DFT results

When the (110) surface of GaPO4 (space group C2221) is calculated with DFT (r2SCAN), the surface formation energy is 1.00 J m⁻².